Simulation summary

At the GGA-PBE level, tetragonal barium titanium niobium oxide Ba<sub>2</sub>TiNbO<sub>6</sub> (P4/mmm) shows a cell volume V (10 atoms) of 136.3 Å³. At the GGA-PBEsol level, tetragonal intermetallic Au<sub>5</sub>NiBi (P4/mmm) shows a cell volume of 132.0 Å³, a number of atoms in the cell of 7 and a volume per atom of 18.85 Å³. At the r²SCAN level, Ta36HgSi17C18 (P-6m2) shows a unit cell volume (Z = 1) of 994.3 Å³. At the GGA-PBEsol level, orthorhombic copper titanium telluride Cu<sub>2</sub>TiTe<sub>3</sub> (Imm2) shows a cell volume of 315.8 Å³ and a number of atoms in the cell of 12. At the GGA-PBEsol level, NbW3GeSi7 (I4mm) shows a volume of the unit cell of 331.3 Å³ and a number of atoms in the cell of 24. At the r²SCAN+U level, MnGa2F6 (Pnma) shows a volume of the unit cell (Z = 4) of 523.1 Å³. According to r²SCAN, hexagonal silver lead tin oxide Ag<sub>2</sub>PbSnO<sub>4</sub> (P-6m2) has a unit cell volume (Z = 1) of 134.0 Å³. According to MACE-MPA-0 (machine-learned potential), Ba2Pd3Ga (Pmm2) has a unit cell volume (6 atoms) of 163.6 Å³. At the PET-OMat-S (machine-learned potential) level, orthorhombic cadmium magnesium selenide Cd<sub>3</sub>MgSe<sub>4</sub> (Cmmm) shows a cell volume V of 369.9 Å³ and a number of formula units Z of 2. At the SCAN+rVV10 level, orthorhombic intermetallic HfNb<sub>3</sub>Sn<sub>2</sub> (Amm2) shows a unit-cell volume (Z = 2) of 232.2 Å³. According to GGA-PBE, hexagonal intermetallic Pt<sub>2</sub>Cu<sub>3</sub>Al<sub>3</sub> (P-6m2) has a conventional cell volume (Z = 1) of 120.9 Å³. At the r²SCAN+rVV10 level, trigonal radium cadmium arsenide RaCd<sub>2</sub>As<sub>2</sub> (P-3m1) shows a unit cell volume (5 atoms) of 141.7 Å³. At the vdW-DF2 level, rhombohedral indium gallium antimonide InGa<sub>4</sub>Sb<sub>5</sub> (R3m) shows a cell volume V (hexagonal axes, 30 atoms) of 1034 Å³ and a volume per atom of 34.46 Å³. According to PET-OMat-S (machine-learned potential), CaPd2PAs (I4mm) has a cell volume of 182.0 Å³, a number of formula units Z of 2 and a volume per atom of 18.20 Å³. According to r²SCAN+rVV10, trigonal Pb<sub>2</sub>Fe(CN)<sub>6</sub> (lead hexacyanoferrate(II)) (P-3) has a conventional cell volume of 231.4 Å³ and a number of formula units Z of 1. At the SevenNet-l3i5 (machine-learned potential) level, Sr2CuGaO3S (P4/nmm) shows a conventional cell volume (Z = 2) of 241.3 Å³. According to LDA, α-disodium tetraborate has a unit cell volume of 559.0 Å³, a number of formula units Z of 4 and a volume per atom of 10.75 Å³. At the r²SCAN level, Lu2Tc3Ge (P63/mmc) shows a unit cell volume (12 atoms) of 211.2 Å³. At the CHGNet 0.3.0 (machine-learned potential) level, tetragonal intermetallic Ti<sub>2</sub>CuPd<sub>5</sub> (I4/mmm) shows a unit cell volume (Z = 2) of 237.8 Å³. According to r²SCAN, orthorhombic intermetallic SrRhBi (Pnma) has a unit cell volume of 302.0 Å³, a number of atoms in the cell of 12 and a volume per atom of 25.17 Å³. According to HSE, tetragonal Bi<sub>2</sub>PSc<sub>4</sub>Se (P4/mmm) has a cell volume of 186.3 Å³, a number of atoms in the cell of 8 and a volume per atom of 23.29 Å³. According to MACE-MPA-0+D3(BJ) (machine-learned potential), tetragonal lithium yttrium oxide LiYO<sub>2</sub> (P4/nmm) has a volume of the conventional unit cell of 100.3 Å³ and a number of formula units Z of 2. According to r²SCAN, orthorhombic ruthenium palladium cobalt silicide RuPd<sub>4</sub>CoSi<sub>3</sub> (Amm2) has a unit cell volume (18 atoms) of 242.9 Å³. At the r²SCAN level, tetragonal intermetallic NbIr<sub>4</sub>Al<sub>3</sub> (P4/mmm) shows a volume of the unit cell (8 atoms) of 112.1 Å³ and a volume per atom of 14.01 Å³.